DFT results

## TiW3Cu [P4/nmm]
r²SCAN results
density: 14.58 g/cm³
energy above competing phases: 2 meV/atom
cohesive energy: 6.59 eV/atom
states at Fermi level: 0.40 per eV per atom

## orthorhombic Ti4VIr5 [#47]
r²SCAN results
calculated band gap with spin-orbit coupling: 0.00 eV

## VMo5 [Cmmm]
r²SCAN results
nearest neighbours (Mo–Mo): 2.70 Å
nearest neighbours (V–Mo): 2.70 Å

## monoclinic NbNiSe2 [#14]
r2SCAN+rVV10 results
nearest neighbours (Ni–Se): 2.37 Å
nearest neighbours (Nb–Se): 2.58 Å

## trirutile Cr2TeO6
r2SCAN+U shifted to the HSE06 gap results
onset of direct absorption at 1 per μm: 4.16 eV
calculated onset above band gap: 0.67 eV
onset of direct absorption at 10 per μm: 4.72 eV
direct absorption at 589 nm: 0.00 per μm
efficiency of an ideal solar cell 0.5 μm thick by direct absorption: 0.2 %

## tetragonal La4SiBi2 [#122]
r2SCAN+rVV10 results
electrons per atom (filled shells, La 5d): 2.1
band centre from the Fermi level (filled shells, La 5d): -1.97 eV
electrons per atom (filled shells, La 4f): 0.1
band centre from the Fermi level (filled shells, La 4f): -1.47 eV
electrons per atom (filled shells, Si 3p): 3.0
band centre from the Fermi level (filled shells, Si 3p): -1.60 eV

## trigonal Ta9RhSb2 [#165]
r2SCAN+rVV10 results
bulk modulus: 211 GPa

## F-43m ThNiSn(110) on P42/mnm ZnF2(110), fit 2
r2SCAN+rVV10 with HSE06 band edges results
valence offset (film less substrate): 4.89 eV
conduction offset (film less substrate): -1.04 eV